{"formula": "SrEuO(BO3)", "sg": "Pnma", "case": "recoil-free γ-ray resonance absorption by europium-151", "xc": "r2SCAN meta-GGA", "Eu Mössbauer isomer shift with respect to EuF3 [mm/s]": 1.3}
{"formula": "C12H9EuN2O8", "sg": "Cc", "case": "recoil-free γ-ray resonance absorption by europium-151", "xc": "r²SCAN+rVV10", "Eu Mössbauer isomer shift with respect to EuF3 [mm/s]": 0.8}